DFT results

Q: What does r²SCAN shifted to the HSE06 gap give for hexagonal PuH₃ [P6₃/mmc]?
A: The computed optical absorption onset relative to Eg is 0.00 eV, the optical absorption edge at 10 μm⁻¹ (direct transitions only) is 1.18 eV, the direct optical absorption coefficient α at λ = 589 nm is 15 per μm and the limiting efficiency of a 0.5-micrometre-thick solar cell based on the direct absorption spectrum is 32.3 %.

Task: estimate the r²SCAN+rVV10 shifted to the HSE06 gap result for CsCuHgSe2 [Cmme].
Answer: computed optical absorption onset relative to Eg 0.58 eV, optical absorption edge at 10 μm⁻¹ (direct transitions only) 2.94 eV, direct optical absorption coefficient α at λ = 589 nm 0.00 per μm and limiting efficiency of a 0.5-micrometre-thick solar cell based on the direct absorption spectrum 7.2 %

Task: estimate the r²SCAN+U+rVV10 shifted to the HSE06 gap result for TlFe₂Br₆Cl₂ [P3̄].
Answer: computed optical absorption onset relative to Eg 0.99 eV, optical absorption edge at 10 μm⁻¹ (direct transitions only) 2.13 eV, direct optical absorption coefficient α at λ = 589 nm 7.7 per μm and limiting efficiency of a 0.5-micrometre-thick solar cell based on the direct absorption spectrum 8.9 %

Q: What does r²SCAN+rVV10 shifted to the HSE06 gap give for Sn2Te3 [P-1]?
A: The computed optical absorption onset relative to Eg is 0.43 eV, the optical absorption edge at 10 μm⁻¹ (direct transitions only) is 1.55 eV, the direct optical absorption coefficient α at λ = 589 nm is 31 per μm and the limiting efficiency of a 0.5-micrometre-thick solar cell based on the direct absorption spectrum is 6.1 %.

Q: What does r²SCAN+rVV10 shifted to the HSE06 gap give for PbInSe₂Br [P2₁/m]?
A: The computed optical absorption onset relative to Eg is 0.70 eV, the optical absorption edge at 10 μm⁻¹ (direct transitions only) is 2.92 eV, the direct optical absorption coefficient α at λ = 589 nm is 0.00 per μm and the limiting efficiency of a 0.5-micrometre-thick solar cell based on the direct absorption spectrum is 9.4 %.

Q: What does r²SCAN shifted to the HSE06 gap give for MgSbF₆ [R3̄]?
A: The computed optical absorption onset relative to Eg is 0.41 eV, the optical absorption edge at 10 μm⁻¹ (direct transitions only) is 1.70 eV, the direct optical absorption coefficient α at λ = 589 nm is 0.20 per μm and the limiting efficiency of a 0.5-micrometre-thick solar cell based on the direct absorption spectrum is 8.4 %.

Q: What does r²SCAN+rVV10 shifted to the HSE06 gap give for potassium silver zirconium selenide (KAgZrSe₃) [P2₁/m]?
A: The computed optical absorption onset relative to Eg is 0.49 eV, the optical absorption edge at 10 μm⁻¹ (direct transitions only) is 2.53 eV, the direct optical absorption coefficient α at λ = 589 nm is 5.7 per μm and the limiting efficiency of a 0.5-micrometre-thick solar cell based on the direct absorption spectrum is 19.5 %.

Task: estimate the r²SCAN shifted to the HSE06 gap result for rubidium plutonium oxide (Rb₂Pu₂O₅) [P4/mmm].
Answer: computed optical absorption onset relative to Eg 0.38 eV, optical absorption edge at 10 μm⁻¹ (direct transitions only) 3.21 eV, direct optical absorption coefficient α at λ = 589 nm 0.00 per μm and limiting efficiency of a 0.5-micrometre-thick solar cell based on the direct absorption spectrum 7.6 %